First-principles data

hexagonal Pd2Ge (P-62m); HISS; cell volume (Z = 3): 132.9 Å³
Al$_2$In$_2$PAs$_3$ (Pm); DFT-PBEsol; cell volume V: 196.9 Å³; number of formula units Z: 1; volume per atom: 24.61 Å³
NaBiS$_2$ (R$\bar{3}$m); DFT-PBE; unit cell volume (hexagonal axes, 12 atoms): 293.0 Å³
Hf$_2$PtAu (P2$_1$/m); PET-OMAD-S (machine-learned potential); unit-cell volume (8 atoms): 150.6 Å³
KCdSb (P4/nmm); DFT-PBEsol; unit-cell volume (6 atoms): 186.7 Å³
Sn3N4 (P31c); DFT-PBEsol; cell volume V (28 atoms): 472.9 Å³
Ba2CaSe3 (P-3m1); DFT (r2SCAN); cell volume (6 atoms): 198.0 Å³
MgZnSSe (R3m); DFT-PBEsol; conventional cell volume (hexagonal axes): 808.8 Å³; number of formula units Z: 9
LiCu$_2$PSe$_4$ (I$\bar{4}$2m); DFT (r2SCAN); unit-cell volume: 339.7 Å³; number of atoms in the cell: 16
CoSeCl (C2/m); r²SCAN+rVV10; conventional cell volume (Z = 4): 226.2 Å³; volume per atom: 18.85 Å³
Mn$_3$CdZn$_2$ (Cmmm); DFT-PBEsol (remark: doubtful); cell volume (Z = 2): 167.4 Å³
Mn$_3$FePb$_2$F$_{12}$ (C2); DFT-PBEsol; conventional cell volume: 546.4 Å³; number of formula units Z: 2
ordered Cd$_{0.5}$Hg$_{0.5}$S$_{0.5}$Se$_{0.5}$ (R3m); DFT-PBE; unit cell volume (hexagonal axes): 344.4 Å³; number of atoms in the cell: 12; volume per atom: 28.70 Å³
Er2BiSe (R-3m); DFT (r2SCAN) (remark: doubtful: the cells may be in different spin or electronic states, so their differences needn't come from the stated change); unit cell volume (hexagonal axes, Z = 3): 337.5 Å³; volume per atom: 28.13 Å³
Rh2Sn3 (P63/mmc); DFT (r2SCAN); unit cell volume: 204.2 Å³; number of atoms in the cell: 10
MnAl$_7$Nb$_8$O$_{31}$F (Pm); DFT (r2SCAN); conventional cell volume (Z = 1): 575.5 Å³
MgBrI (P3m1); PET-MAD-S 1.6+D3(BJ) (machine-learned potential); unit-cell volume (Z = 1): 90.20 Å³
Cs$_3$PrN$_2$ (P$\bar{1}$); DFT (r2SCAN); unit cell volume: 1442 Å³; number of formula units Z: 4; volume per atom: 60.07 Å³
ScCu$_2$Ag$_3$ (Imm2); DFT-PBEsol; volume of the unit cell: 189.3 Å³; number of atoms in the cell: 12; volume per atom: 15.77 Å³
Fe$_5$Pt$_4$ (I4/mmm); DFT (r2SCAN); cell volume V (Z = 2): 248.9 Å³
PrVO$_4$ (I4$_1$/amd); DFT (r2SCAN); unit cell volume (Z = 4): 356.2 Å³
ordered RuGe$_{0.5}$Si$_{0.5}$ (Fm$\bar{3}$m); r²SCAN+SOC; volume of the unit cell: 208.1 Å³; number of atoms in the cell: 16
Co$_4$AlGa$_2$Ge (Pmmm); DFT (r2SCAN); unit-cell volume: 93.01 Å³; number of formula units Z: 1
wurtzite CuH; SevenNet-l3i5+D3(BJ) (machine-learned potential); cell volume: 30.48 Å³; number of atoms in the cell: 4; volume per atom: 7.621 Å³
Ti$_4$VHTe$_4$ (I4/m); DFT (r2SCAN); cell volume V: 393.0 Å³; number of atoms in the cell: 20
Hf$_2$Pd (I4/mmm); MACE-MPA-0 (machine-learned potential); conventional cell volume: 116.7 Å³; number of formula units Z: 2
La$_3$Ti$_2$AlO$_9$ (P$\bar{3}$m1); SevenNet-0 (machine-learned potential); unit cell volume: 179.0 Å³; number of formula units Z: 1
In$_2$Ga$_2$PAs$_3$ (F$\bar{4}$3m); DFT-PBEsol; cell volume: 1585 Å³; number of formula units Z: 8
MoSSe (P2$_1$/m); r²SCAN+rVV10; unit cell volume: 118.3 Å³; number of atoms in the cell: 6
ZrNI (P4/nmm); rVV10; unit cell volume (6 atoms): 135.6 Å³
LuTi$_3$N$_4$ (P6$_3$/mmc); hybrid DFT (HSE06); unit cell volume (Z = 2): 162.3 Å³
Ni$_2$HfSi (Pmma); DFT (r2SCAN); conventional cell volume (Z = 2): 106.8 Å³